CaIn2O4 (Fd-3m), N on O's site by r²SCAN with HSE06 band edges => PL FWHM (300 K, hole capture, initial charge -1) 0.54 eV
Hf2N2Se (P63/mmc), N vacancy by r²SCAN with HSE06 band edges (remark: further charges may be stable) => PL FWHM (300 K, electron capture, initial charge +2) 0.36 eV
Sr4SbAsO (I4mm), Ni_Sr, crystallographic site 4b, atomic coordinates (0, 0.5, 0.16) by r²SCAN+rVV10 with HSE06 band edges => PL FWHM (300 K, electron capture, initial charge 0) 0.35 eV
Ca2Ge7O16 (P-4b2), Ca vacancy by r²SCAN with HSE06 band edges (remark: further charges may be stable) => PL FWHM (300 K, electron capture, initial charge -1) 0.74 eV
ordered Hf0.75Zr0.25O2 (P-1), Cl_O, 2i site at (0.43, 0.35, 0.83) by r²SCAN with HSE06 band edges (remark: further charges may be stable) => PL FWHM (300 K, hole capture, initial charge 0) 0.60 eV
Ba5V3O12F (P63/m), F on O's site, site 12i at 0.09 0.35 0.58 by r²SCAN with HSE06 band edges (remark: further charges may be stable) => PL FWHM (300 K, hole capture, initial charge 0) 0.75 eV
Sr6YAlB6O18 (R-3), Mg_Y by r²SCAN with HSE06 band edges (remark: further charges may be stable) => PL FWHM (300 K, electron capture, initial charge 0) 0.82 eV
TiCa4N4 (P-1), Al_Ti by r²SCAN with HSE06 band edges => PL FWHM (300 K, electron capture, initial charge 0) 0.47 eV